crystal & space group & case & theory & remark & result & measured \\
\hline
CuAu-I ordered InGaAs2 & - & pair made of a Sn-for-In substitution and a H interstitial defect (Sn_In–H_i), an ordered alloy & HSE06 & - & binding energy Eb (EF at the VBM, energy cost of separating the pair) -0.28 eV; binding energy Eb (EF at midgap, energy cost of separating the pair) -0.28 eV; binding energy Eb (EF at the CBM, energy cost of separating the pair) -0.01 eV; binding energy Eb (neutral pair from neutral constituents, energy cost of separating the pair) -0.01 eV & - \\
K3YI6 & R-3 & - & r2SCAN+rVV10 & - & average QTAIM atomic volume of K 23.0 Å3; average QTAIM atomic volume of Y 15.8 Å3; average QTAIM atomic volume of I 57.5 Å3 & - \\
MgLiCuSnSe4 & I-4 & - & PET-OMAD-S (machine-learned potential) & - & formation energy per atom -0.7 eV/atom & - \\
2D heterostructure WSe2/In2Se3-tet & - & - & r2SCAN+rVV10 with HSE06 band edges & this method failed a lab check: barrier for holes & valence band lineup (In2Se3-tet measured from WSe2) -0.233 eV & - \\
BiSbS & C2/m & - & r2SCAN+rVV10 & - & crystal density 7.12 g/cm³; decomposition energy (negative if stable) 25 meV atom⁻¹; cohesive energy per atom 3.04 eV/atom; density of states at the Fermi level 0.13 per eV per atom & - \\
plutonium hexaboride (PuB6) & Pm-3m & - & r²SCAN & - & N(EF) with SOC 0.21 per eV per atom & - \\
CsNpVBr6 & P312 & - & r2SCAN+U & - & occupied V 3d band centre relative to the VBM -0.78 eV; number of electrons in occupied 4p states per Br atom 5.5; occupied Br 4p band centre relative to the VBM -2.66 eV & - \\
Pd2RhAl & P4/mmm & - & HISS & - & θD from elastic constants 343.9 K & - \\
CaCdAl8O14 & C2 & - & LDA & - & effective mass of electrons 0.43 m0 & - \\
Cd5S2Te3 & Imm2 & - & HSE06 & - & lattice constant a 4.441 Å; b-axis lattice constant 22.35 Å; lattice constant c 6.246 Å; crystal density 5.404 g/cm³; average nearest-neighbor distance 2.664 Å; average distance d_avg from Cd to the 4 nearest atoms 2.728 Å & - \\
Rb3PaF8 & I4/mmm & - & r²SCAN & - & mean atomic volume 19 Å^3/atom & - \\
ZrMn2 & R-3m & - & r²SCAN & - & maximum on-site magnetic moment 3.20 μB; μ_0M_s 0.51 T; magnitude of the spin polarization at the Fermi level 25 % & - \\
PdCu4Zn15 & P4/mmm & - & r²SCAN & - & ħω_p 8.11 eV; rms electron group velocity at EF 12.6 ×10⁵ m/s; figure of merit ρ0λ 9.73 ×10⁻¹⁶ Ω m²; ħω_p,min 7.72 eV; maximum Drude plasma frequency 8.30 eV; resistivity scaling figure of merit ρλ for the best axis 9.23 ×10⁻¹⁶ Ω m² & - \\
Sc3MgCu4 & R-3m & - & r²SCAN & - & interband part of Im ε(ω) at a photon energy of 0.5 eV 106; interband part of Im ε(ω) at a photon energy of 0.75 eV 39; interband part of Im ε(ω) at a photon energy of 1 eV 22; interband part of Im ε(ω) at a photon energy of 1.25 eV 13; interband part of Im ε(ω) at a photon energy of 1.5 eV 7.8; interband part of Im ε(ω) at a photon energy of 2 eV 6.6 & - \\
Sr(ClO4)2·9H2O & Cmcm & - & HSE06 & - & calculated smallest valence-to-conduction band separation at the same k-point 7.54 eV; calculated fundamental gap including spin–orbit effects 7.52 eV & - \\
V3Ag2 & I4/mmm & - & PET-OMat-S (machine-learned potential) & - & C44 47.29 GPa; VRH Poisson's ratio 0.369; polycrystalline longitudinal elastic wave velocity vl 4.582 km s⁻¹; speed of sound (shear waves, polycrystal) 2.090 km s⁻¹; θD from elastic constants 282.6 K & - \\
FeRuRh2Ir4 & P4/mmm & - & r²SCAN & metallic, and in good metals electrons carry most of the heat & K/μ 1.75; longitudinal speed of sound 5.67 km s⁻¹; transverse speed of sound 3.23 km s⁻¹; average sound velocity 3.59 km s⁻¹; T_Debye 446 K; minimum lattice thermal conductivity 1.2 W/m·K & - \\
Li4Tb3DyTe8 & R-3m & - & r2SCAN+rVV10 shifted to the HSE06 gap & - & real part of the refractive index at 589 nm with the electric field perpendicular to c 3.28; refractive index for 589 nm light polarised parallel to the c-axis 3.01 & - \\
Ca3MgSn & Cmcm & - & r²SCAN & - & average QTAIM charge of Ca 1.20 e; average QTAIM charge of Mg -0.89 e; average QTAIM charge of Sn -2.70 e & - \\
Y4GeAs2Se & P2/m & - & r²SCAN & metallic, and in good metals electrons carry most of the heat & K/μ 1.50; longitudinal speed of sound 5.16 km s⁻¹; transverse speed of sound 3.06 km s⁻¹; average sound velocity 3.39 km s⁻¹; T_Debye 346 K; minimum lattice thermal conductivity 0.74 W/m·K & - \\
V6CrNi & Cmmm & - & r²SCAN & - & Vzz(Cr) 4.99 ×10²¹ V/m²; η of the EFG at Cr 0.09; magnitude of the Cr quadrupole coupling constant 18.1 MHz; highest ν_NQR(Cr) 9.07 MHz; Vzz(Ni) -2.03 ×10²¹ V/m²; η of the EFG at Ni 0.55 & - \\
GeAsS3Cl & C2/m & - & HSE06+D3 & - & mean atomic volume 26 Å^3/atom & - \\
Fe2Pd8As & C2/m & - & r2SCAN + spin-orbit coupling & - & magnetic anisotropy constant K 0.50 MJ/m³; MCA energy 0.25 meV per magnetic atom; magnetic anisotropy field HK 2.1 T; κ (magnetic hardness) 1.32; theoretical maximum energy product 72 kJ/m³; spin contribution to the magnetization 0.60 T & - \\
fcc Co(100)/cubic SrN2O6(100), lattice match 2 & - & - & r2SCAN+rVV10 & - & minimum distance across the interface d_min 1.77 Å; interface dipole (ID) -0.231 eV & - \\
ZnCoON & P4/nmm & at 600 K & r²SCAN & - & frequency at 50% cumulative lattice thermal conductivity 65 cm⁻¹; frequency at 90% cumulative lattice thermal conductivity 226 cm⁻¹ & - \\
Al2Te5 & C2/m & - & GW (G0W0 from r2SCAN) & - & calculated smallest valence-to-conduction band separation at the same k-point 2.10 eV; renormalisation factor Z at the valence-band maximum 0.76; quasiparticle weight at the conduction band minimum 0.78; calculated fundamental gap including spin–orbit effects 1.68 eV; calculated lowest direct bandgap including spin-orbit interaction 1.86 eV & - \\
K2CaCl4 & Pbam & - & r2SCAN+rVV10 & - & average QTAIM atomic volume of K 20.6 Å3; average QTAIM atomic volume of Ca 13.3 Å3; average QTAIM atomic volume of Cl 34.9 Å3 & - \\
SrCaLaSbO6 & P-1 & - & r2SCAN + spin-orbit coupling & - & hole-band spin splitting 0.00 meV; valence-band spin-splitting constant 0.00 eV Å; conduction band spin-splitting energy 0.00 meV; spin-splitting parameter α of the conduction band 0.00 eV Å & - \\
ScTi2N & Cmmm & - & PET-MAD-S 1.6 (machine-learned potential) & - & formation energy per atom -1.0 eV/atom & - \\
tellurium replacing silicon at the sevenfold interface between CoSi2(001) and Si(001) & - & 1.69×10¹⁴ per cm² & r²SCAN & a lone dopant may differ; an idealized interface; this method failed its lab check & electron barrier height 0.40 eV; Schottky barrier height to p-type material, φBp 0.37 eV & - \\
Rb2KAlF6 & Fm-3m & - & r²SCAN & - & crystal density 3.60 g/cm³; decomposition energy (negative if stable) -19 meV atom⁻¹; cohesive energy per atom 4.57 eV/atom & density = 3.554 g/cm³ (elpasolite, single crystal, 293 K, X-ray density, single-crystal X-ray diffraction) \\
wurtzite gallium(III) nitride & P63mc & pair made of an As-for-N substitution and a Mg-for-Ga substitution (As_N–Mg_Ga) & HSE06 & As_N–Mg_Ga(+3) has rearranged away from the named sites; As_N–Mg_Ga can rearrange into a lower defect & binding energy Eb (As_N[1+] + Mg_Ga[0] + 2 h⁺ -> (As_N-Mg_Ga)[3+], energy cost of separating the pair) 1.90 eV & - \\